{"compound": "amorphous SiO2", "system": "point defect Ag_{i}, arithmetic mean over sites", "method": "hybrid DFT (HSE06)", "remark": "this method missed its lab check; a learned potential made the glass; HSE06 spreads holes too much in silica", "ε_vert(0→-1) − E_VBM [eV]": 7.43, "E_c − E_vert(0→-1) [eV]": 0.06, "ε_vert(-1→0) − E_VBM [eV]": 4.64, "E_c − E_vert(-1→0) [eV]": 2.86}
{"compound": "amorphous Y2O3", "system": "point defect Mo_{Y}, arithmetic mean over sites", "method": "hybrid DFT (HSE06)", "remark": "this method missed its lab check; a learned potential made the glass", "ε_vert(+1→+2) − E_VBM [eV]": 1.50, "E_c − E_vert(+1→+2) [eV]": 3.69, "ε_vert(+1→0) − E_VBM [eV]": 4.46, "E_c − E_vert(+1→0) [eV]": 0.77, "ε_vert(0→+1) − E_VBM [eV]": 1.93, "E_c − E_vert(0→+1) [eV]": 3.26}
{"compound": "amorphous ZrO2", "system": "point defect Ta_{Zr}, arithmetic mean over sites", "method": "hybrid DFT (HSE06)", "remark": "this method missed its lab check; a learned potential made the glass", "ε_vert(+1→0) − E_VBM [eV]": 5.14, "E_c − E_vert(+1→0) [eV]": 0.09, "ε_vert(0→+1) − E_VBM [eV]": 3.41, "E_c − E_vert(0→+1) [eV]": 1.80, "ε_vert(-1→0) − E_VBM [eV]": 3.67, "E_c − E_vert(-1→0) [eV]": 1.59}
{"compound": "amorphous Al2SiO5", "system": "interstitial C, mean over sites", "method": "hybrid DFT (HSE06)", "remark": "this method missed its lab check; a learned potential made the glass; HSE06 spreads holes too much in silica", "ε_vert(+2→+1) − E_VBM [eV]": 5.14, "E_c − E_vert(+2→+1) [eV]": 0.59, "ε_vert(+1→+2) − E_VBM [eV]": 0.39, "E_c − E_vert(+1→+2) [eV]": 5.35, "ε_vert(+1→0) − E_VBM [eV]": 5.00, "E_c − E_vert(+1→0) [eV]": 0.74}
{"compound": "amorphous Si2N2O", "system": "point defect V_{N}, arithmetic mean over sites", "method": "hybrid DFT (HSE06)", "remark": "this method missed its lab check in oxides; a learned potential made the glass", "ε_vert(+1→0) − E_VBM [eV]": 4.19, "ε_vert(0→+1) − E_VBM [eV]": 1.04, "E_c − E_vert(0→+1) [eV]": 3.68}
{"compound": "amorphous LaAlO3", "system": "point defect C_{i}, arithmetic mean over sites", "method": "hybrid DFT (HSE06)", "remark": "this method missed its lab check; a learned potential made the glass; often inside a band", "ε_vert(+1→0) − E_VBM [eV]": 5.11, "E_c − E_vert(+1→0) [eV]": 0.17, "ε_vert(-1→-2) − E_VBM [eV]": 5.32, "E_c − E_vert(-1→-2) [eV]": -0.05}
{"compound": "amorphous HfO2", "system": "point defect Mn_{Hf}, arithmetic mean over sites", "method": "hybrid DFT (HSE06)", "remark": "this method missed its lab check; a learned potential made the glass; only 1 of 6 sites gave a value", "ε_vert(0→+1) − E_VBM [eV]": -0.09, "E_c − E_vert(0→+1) [eV]": 5.73}
{"compound": "amorphous SnO2", "system": "point defect Al_{Sn}, arithmetic mean over sites", "method": "hybrid DFT (HSE06)", "remark": "this method missed its lab check; a learned potential made the glass; often inside a band", "ε_vert(0→-1) − E_VBM [eV]": 2.64, "E_c − E_vert(0→-1) [eV]": -0.34}
{"compound": "amorphous La2Si2O7", "system": "point defect Li_{i}, arithmetic mean over sites", "method": "hybrid DFT (HSE06)", "remark": "this method missed its lab check; a learned potential made the glass; only 1 of 6 sites gave a value", "ε_vert(0→+1) − E_VBM [eV]": 4.38, "E_c − E_vert(0→+1) [eV]": 1.78}
{"compound": "amorphous TeO2", "system": "point defect Ag_{i}, arithmetic mean over sites", "method": "hybrid DFT (HSE06)", "remark": "this method missed its lab check; a learned potential made the glass; only 2 of 6 sites gave a value", "ε_vert(+1→0) − E_VBM [eV]": 3.82, "E_c − E_vert(+1→0) [eV]": 0.10}
{"compound": "amorphous TiO2", "system": "point defect Hf_{Ti}, arithmetic mean over sites", "method": "hybrid DFT (HSE06)", "remark": "this method missed its lab check; a learned potential made the glass", "ε_vert(+1→0) − E_VBM [eV]": 2.31, "E_c − E_vert(+1→0) [eV]": 1.93}
{"compound": "amorphous SrTiO3", "system": "O vacancy, mean over sites", "method": "hybrid DFT (HSE06)", "remark": "this method missed its lab check; a learned potential made the glass", "ε_vert(+1→+2) − E_VBM [eV]": 2.34, "E_c − E_vert(+1→+2) [eV]": 2.47}
{"compound": "amorphous Nb2O5", "system": "point defect Ru_{Nb}, arithmetic mean over sites", "method": "hybrid DFT (HSE06)", "remark": "this method missed its lab check; a learned potential made the glass", "ε_vert(-1→0) − E_VBM [eV]": 1.65, "E_c − E_vert(-1→0) [eV]": 2.67, "ε_vert(-1→-2) − E_VBM [eV]": 4.21, "E_c − E_vert(-1→-2) [eV]": 0.10, "ε_vert(-2→-1) − E_VBM [eV]": 2.33, "E_c − E_vert(-2→-1) [eV]": 1.98}
{"compound": "amorphous Zr2Al2O7", "system": "point defect Sc_{Al}, arithmetic mean over sites", "method": "hybrid DFT (HSE06)", "remark": "this method missed its lab check; a learned potential made the glass; only 2 of 6 sites gave a value", "ε_vert(+1→0) − E_VBM [eV]": 2.47, "E_c − E_vert(+1→0) [eV]": 2.74}
{"compound": "amorphous InGaZnO4", "system": "point defect Au_{i}, arithmetic mean over sites", "method": "hybrid DFT (HSE06)", "remark": "this method missed its lab check; a learned potential made the glass", "ε_vert(+2→+1) − E_VBM [eV]": 2.40, "E_c − E_vert(+2→+1) [eV]": 0.32, "ε_vert(0→+1) − E_VBM [eV]": 1.65, "E_c − E_vert(0→+1) [eV]": 1.06, "ε_vert(-1→0) − E_VBM [eV]": 1.39, "E_c − E_vert(-1→0) [eV]": 1.30}
{"compound": "amorphous La2O3", "system": "interstitial Al, mean over sites", "method": "hybrid DFT (HSE06)", "remark": "this method missed its lab check; a learned potential made the glass", "ε_vert(+1→+2) − E_VBM [eV]": 2.28, "E_c − E_vert(+1→+2) [eV]": 2.45}